Simulation summary

## hexagonal perovskite MgBa$_{3}$Sb$_{2}$O$_{9}$
r2SCAN results
highest phonon frequency: 768 cm-1
mean phonon frequency: 313 cm-1
Debye temperature of the mean phonon frequency: 600 K
widest phonon gap: 28 cm-1
zero point energy: 58.2 meV/atom
isochoric specific heat at 298 K: 0.365 J/(g K)

## copper(I) dicyanamide (space group No. 63), positive charge carriers (holes)
r²SCAN with spin–orbit coupling results
Seebeck coefficient at 600 K (doping 1e+18 per cm³): 829 μV/K
Seebeck coefficient at 600 K (doping 1e+19 per cm³): 630 μV/K
Seebeck coefficient at 600 K (doping 1e+20 per cm³): 433 μV/K
Seebeck coefficient at 600 K (doping 1e+21 per cm³): 240 μV/K

## Fe2Ti3W(PO4)6 (space group P1)
r²SCAN+U shifted to the HSE06 gap results
calculated onset above band gap: 0.02 eV
onset of direct absorption at 10 per μm: 3.98 eV
direct absorption at 589 nm: 0.91 per μm
efficiency of an ideal solar cell 0.5 μm thick by direct absorption: 23.5 %

## LuSbO$_{4}$ (space group No. 88)
MACE-MPA-0 (machine-learned potential) results
volume: 12.3 Å³ per atom

## Al$_{9}$Ni$_{6}$ScTb$_{2}$ (space group No. 191)
r2SCAN results
formation energy: -0.69 eV per atom

## zinc-blende indium monoarsenide (space group No. 216)
r²SCAN+rVV10 results
remark: may be too low, without LO-TO splitting
highest phonon frequency: 229 cm-1

## CuLaPF (space group No. 129)
r2SCAN results
elastic constant (C11): 211 GPa
elastic constant (C12): 51.8 GPa
elastic constant (C13): 81.6 GPa
elastic constant (C33): 160 GPa
elastic constant (C44): 69.7 GPa
elastic constant (C66): 53.0 GPa

## BaPtGe2 (space group Cmcm)
r2SCAN results
interband ε2 (0.5 eV): 41
interband ε2 (0.75 eV): 29
interband ε2 (1 eV): 21
interband ε2 (1.25 eV): 17
interband ε2 (1.5 eV): 16
interband ε2 (2 eV): 12

## PtTaS$_{5}$ (space group No. 63)
r²SCAN+rVV10 results
field gradient Vzz (Ta): 6.74 ×10²¹ V/m²
field gradient's asymmetry (Ta): 0.17
quadrupole coupling size (Ta): 517 MHz
highest NQR line (Ta): 110 MHz

## BaCa2Al9 (space group R-3m)
r2SCAN results
states at the Fermi level per eV per atom of its element (Ba 5d): 0.55
states at the Fermi level per eV per atom of its element (Ca 3d): 0.37
states at the Fermi level per eV per atom of its element (Al 3p): 0.33

## NiMnN (space group No. 18), superlattice with a 2 + 2 repeat
SevenNet-0 (machine-learned potential) results
bulk modulus: 159 GPa

## Cr$_{2}$GaNaO$_{4}$ (space group No. 11)
r²SCAN+U results
formation energy: -1.92 eV per atom

## spodumene (AlLiSi$_{2}$O$_{6}$)
B3LYP results
isotropic shear modulus: 76.4 GPa
isotropic Young's modulus: 193 GPa
isotropic Poisson's ratio: 0.262
elastic constant C11: 212 GPa
elastic constant C12: 83.6 GPa
elastic constant C13: 105 GPa
expt.: shear modulus = 72 GPa (spodumene, single crystal, 298 K, isotropic average), Poisson's ratio = 0.26 (spodumene, isotropic Voigt-Reuss-Hill average from single-crystal elastic constants); AlLiSi2O6 (keatite type, P41212): Young's modulus = 118 GPa (ceramic)

## FeLaSi (space group No. 129)
r2SCAN results
shear modulus: 31 GPa
Young's modulus: 79 GPa

## chalcopyrite copper indium disulfide (space group No. 122)
AM05 results
longitudinal speed of sound: 4.77 km/s
transverse speed of sound: 2.40 km/s
Debye temperature: 287 K
expt.: Debye temperature = 273 K (roquesite, extrapolated to 0 K)

## PtAgAu4 (space group Cmmm)
r2SCAN results
permittivity at 633 nm (ε1): -8.8
permittivity at 633 nm (ε2): 15

## potassium tetrafluoroargentate (space group No. 140), neutral v$_{Ag}$ defect, periodic cell with 24 atoms
DD-r²SCANH results
calculated gap between filled and empty levels: 3.253 eV
net spin moment of the cell: 3 μB
largest spin moment on one atom: 0.649 μB

## CaHBr$_{2}$ (space group No. 2), Te$_{Br}$ defect (site 2 of 2), 1-in-16 replacement
HSE06 results
calculated widest gap near the Fermi level: 3.342 eV
calculated gap between filled and empty levels: 1.511 eV
net spin moment of the cell: 1 μB
largest spin moment on one atom: 0.643 μB

## hexagonal Laves phase Be$_{2}$Mo
r2SCAN results
mean phonon frequency (Mo): 214 cm-1
mean phonon frequency (Be): 516 cm-1

## Zn$_{4}$CoMn (space group No. 123), -1% [100] uniaxial strain
r2SCAN results
magnetic moment: 0.87 μB per atom

## NaK$_{2}$RbBr$_{4}$ (space group No. 63)
r²SCAN+rVV10 shifted to the HSE06 gap results
refractive index at 589 nm (along a): 1.63
refractive index at 589 nm (along b): 1.63
refractive index at 589 nm (along c): 1.62

## rhodium(IV) oxide (space group No. 205)
PBEsol+DMFT results
largest lasting moment of a d shell in the paramagnet: 0.218 μB
largest instantaneous moment of a d shell: 1.361 μB
mass enhancement of the quasiparticles: 1.196

## Cu$_{2}$Ca$_{2}$PAs (space group No. 187)
PET-MAD-S 1.6 (machine-learned potential) results
volume: 19.1 Å³ per atom

## TiGe$_{2}$O$_{6}$ (space group No. 15), v$_{O}$ defect, 8f site at (0.14, 0.23, 0.24), most favorable growth conditions for the defect
r²SCAN with HSE06 band edges results
formation energy with Fermi level at valence band top (charge +2): -5.20 eV
formation energy with Fermi level at valence band top (charge +1): -1.29 eV
formation energy with Fermi level at valence band top (charge 0): 1.12 eV
formation energy with Fermi level at valence band top (charge -1): 5.36 eV

## Mn$_{4}$ZrCaSi$_{4}$ (space group No. 123)
r2SCAN results
largest atomic moment: 2.39 μB
magnetisation: 0.00 T
size of the spin polarisation at Fermi level: 0.00 %
lead of parallel spins over the best other order: -20 meV per magnetic atom

## scandium orthoniobate (space group No. 30), Cl$_{O}$ defect, crystallographic site 4c, frac. coords. [0.19, 0.21, 0.29]
r²SCAN with HSE06 band edges results
remark: further charges may be stable
transition level above valence band (+1/0): 4.08 eV
transition level below conduction band (+1/0): 0.83 eV

## Mn$_{3}$MgY$_{4}$O$_{12}$ (space group No. 2)
HSE06 results
sizes of the largest moments within atomic spheres (Mn): 3.32 μB

## Zn$_{3}$Hg$_{2}$MgS$_{6}$ (space group No. 156)
r2SCAN results
lowest optical phonon at the zone centre (negative if imaginary): 20.49 cm⁻¹

## CdHgS2 (space group C2), +2.4% biaxial strain in the (010) plane
r2SCAN results
lowest optical phonon at the zone centre (negative if imaginary): 28.69 cm⁻¹

## Hf$_{2}$Ca$_{3}$O$_{7}$ (space group No. 36)
r2SCAN results
magnetic moment: 0.00 μB per atom

## CuAl (space group P2/m)
r2SCAN results
density: 5.80 g/cm³
energy above competing phases: 47 meV/atom
cohesive energy: 3.94 eV/atom
states at Fermi level: 0.23 per eV per atom
expt.: CuAl (η, C2/m): density = 5.31 g/cm³

## orthorhombic monobasic potassium phosphate
r2SCAN results
highest phonon frequency: 2638 cm-1
highest longitudinal phonon frequency at gamma: 2638 cm-1
mean phonon frequency: 730 cm-1
Debye temperature of the mean phonon frequency: 1400 K
widest phonon gap: 1082 cm-1
zero point energy: 135.7 meV/atom
expt.: KH2PO4 (I-42d): Debye temperature = 237 K (from elastic constants)